PET-OMat-S (machine-learned potential) gives Co3Ag4Cu (P2/m) a cell volume (8 atoms) of 117.0 Å³.

PET-OMat-S (machine-learned potential) gives La2Ag6AlGa3 (P-6m2) a volume of the unit cell of 249.5 Å³ and a number of formula units Z of 1.

GGA-PBE gives CrTaO4 (I-4m2) a cell volume V of 147.4 Å³ and a number of atoms in the cell of 12.

PET-OMAD-S (machine-learned potential) predicts that Ti2NbAl3 (P-3m1) has a unit cell volume of 96.61 Å³ and a number of atoms in the cell of 6.

GGA-PBEsol gives B2 CoFe (Pm-3m) a cell volume (2 atoms) of 22.19 Å³ and a volume per atom of 11.09 Å³.

r²SCAN+rVV10 gives Mn2O3 (R-3) a unit cell volume (hexagonal axes) of 298.2 Å³ and a number of formula units Z of 6.

OFR2 gives Zn2ZrTi (P4mm) a volume of the unit cell of 66.90 Å³, a number of atoms in the cell of 4 and a volume per atom of 16.72 Å³.

EAM (force field) gives FePd4Ni4 (I4/mmm) a unit-cell volume of 233.1 Å³ and a number of formula units Z of 2.

r²SCAN+U predicts that VB2O4 (Cc) has a cell volume V (84 atoms) of 796.3 Å³.

r²SCAN predicts that Ba7Ru8O24 (Pm-3m) has a volume of the unit cell of 509.0 Å³ and a number of formula units Z of 1.

r²SCAN+rVV10 predicts that AgScHf2S6 (P-31m) has a cell volume V of 427.2 Å³ and a number of formula units Z of 2.

r²SCAN+U predicts that CrOsO4 (P-421m) has a volume of the conventional unit cell of 124.8 Å³ and a number of formula units Z of 2.

PET-MAD-S 1.6 (machine-learned potential) predicts that Th2Ga (I4/mcm) has a conventional cell volume of 327.9 Å³, a number of formula units Z of 4 and a volume per atom of 27.33 Å³.

PET-OMAD-S (machine-learned potential) predicts that NbMoN2 (P-6m2) has a unit-cell volume of 41.05 Å³, a number of atoms in the cell of 4 and a volume per atom of 10.26 Å³.

r²SCAN predicts that Ti2V2Mo5C9 (P-6m2) has a unit cell volume (Z = 1) of 178.2 Å³.

PBE+D3 predicts that β-CdTeO3 has a volume of the unit cell (80 atoms) of 1203 Å³ and a volume per atom of 15.04 Å³.

LDA predicts that LiYF4 (P4/mmm) has a conventional cell volume (6 atoms) of 68.09 Å³ and a volume per atom of 11.35 Å³.

r²SCAN+SOC predicts that HfMoSn2S8 (C2/m) has a unit-cell volume of 554.3 Å³ and a number of formula units Z of 2.

r²SCAN gives ScMn3Si (Fm-3m) a unit cell volume of 1829 Å³ and a number of formula units Z of 24.

r²SCAN gives zinc-blende Sn0.5Ge0.5 a unit-cell volume of 230.0 Å³, a number of atoms in the cell of 8 and a volume per atom of 28.75 Å³.

r²SCAN gives Ca2As5P (Cm) a unit-cell volume of 367.1 Å³ and a number of formula units Z of 2.

r²SCAN+SOC predicts that Pb3ZnSeTe3 (Pm) has a conventional cell volume (8 atoms) of 283.9 Å³.

r²SCAN gives LuHS (P-6m2) a cell volume of 41.97 Å³ and a number of formula units Z of 1.

GGA-PBEsol gives Ba2SO (Pmma) a unit cell volume (8 atoms) of 202.9 Å³.